compound	symmetry	method	result
VSe2H	#160	rVV10	cell volume (hexagonal axes) 187.3 Å³; number of formula units Z 3; volume per atom 15.61 Å³
NdTh5	#123	r2SCAN meta-GGA	unit-cell volume 195.2 Å³; number of formula units Z 1; volume per atom 32.53 Å³
Ir2Si	#225	GGA-PBEsol	conventional cell volume 175.7 Å³; number of formula units Z 4
AcLaTl2Se2S2	P2/m	r2SCAN meta-GGA	volume of the unit cell (8 atoms) 256.4 Å³
LaCu2Ag3	P6/mmm	r2SCAN meta-GGA	unit cell volume (Z = 1) 114.0 Å³
U2Ir3Al	R-3m	r2SCAN meta-GGA	volume of the conventional unit cell (hexagonal axes) 314.3 Å³; number of atoms in the cell 18
IrCoGeSi	#4	GGA-PBE	unit-cell volume (Z = 2) 106.3 Å³
Co5Ni3Ge4	Pmm2	GGA-PBEsol	cell volume V 134.6 Å³; number of formula units Z 1; volume per atom 11.22 Å³
D024 TiNi3	-	r2SCAN meta-GGA	unit cell volume 182.1 Å³; number of formula units Z 4
Zr2PbGeS6Se2	#8	r2SCAN+D3(BJ)	volume of the conventional unit cell 567.8 Å³; number of atoms in the cell 24; volume per atom 23.66 Å³
CoNi2Pd6	#69	r2SCAN meta-GGA	unit-cell volume (Z = 4) 493.6 Å³
Ta3MoB2	#42	GGA-PBE	unit cell volume (Z = 4) 320.4 Å³
Nb2AsP	Imm2	PET-MAD-S 1.6 (machine-learned potential)	volume of the conventional unit cell (8 atoms) 134.1 Å³; volume per atom 16.76 Å³
TaZn6Al	P4/mmm	MACE-MPA-0 (machine-learned potential)	cell volume (8 atoms) 121.6 Å³; volume per atom 15.20 Å³
Ta6Nb5	#12	SevenNet-0 (machine-learned potential)	conventional cell volume (22 atoms) 402.8 Å³
Sr4FeIrO8	#65	r2SCAN meta-GGA	unit cell volume 385.8 Å³; number of atoms in the cell 28
Ta	#229	GGA-PBEsol	unit cell volume (2 atoms) 35.29 Å³; volume per atom 17.65 Å³
Pb6S5Te	#10	GGA-PBEsol	conventional cell volume 323.0 Å³; number of atoms in the cell 12
MgSnF6	#148	r2SCAN+D3(BJ)	volume of the conventional unit cell (hexagonal axes, Z = 3) 310.5 Å³
VNbAs2P2	#8	PET-OMAD-S (machine-learned potential)	cell volume V (12 atoms) 187.5 Å³; volume per atom 15.62 Å³
Y5Zr2N6F2	R-3m	r2SCAN+rVV10	volume of the unit cell (hexagonal axes) 609.8 Å³; number of formula units Z 3; volume per atom 13.55 Å³
Li2ZnCl4	#227	r2SCAN meta-GGA	cell volume (Z = 8) 1098 Å³
Ca3W2N6	I4/mmm	PET-MAD-S 1.6 (machine-learned potential)	unit cell volume (22 atoms) 295.6 Å³; volume per atom 13.44 Å³
ZrNi2Te3	#11	rev-vdW-DF2	unit cell volume 282.4 Å³; number of atoms in the cell 12
In2SnSe	I-42d	HSE06 hybrid DFT	volume of the conventional unit cell 530.2 Å³; number of formula units Z 4
VRu4Si3	#123	PET-OMat-S (machine-learned potential)	cell volume 102.9 Å³; number of formula units Z 1
Cd2HgSTe2	#44	DFT-LDA	cell volume (Z = 2) 364.6 Å³
CaSnSe3	#62	PET-OMat-S+D3(BJ) (machine-learned potential)	cell volume V 508.6 Å³; number of formula units Z 4; volume per atom 25.43 Å³
ScFe4Au	#216	r2SCAN meta-GGA	unit cell volume 337.8 Å³; number of atoms in the cell 24
Lu2CCl2	#12	PBEsol+D3(BJ)	conventional cell volume 188.0 Å³; number of atoms in the cell 10
AgNO2	#44	optB86b-vdW	conventional cell volume (8 atoms) 107.8 Å³
Mg2TiSiO6	#146	GGA-PBEsol	volume of the unit cell (hexagonal axes) 284.6 Å³; number of atoms in the cell 30; volume per atom 9.486 Å³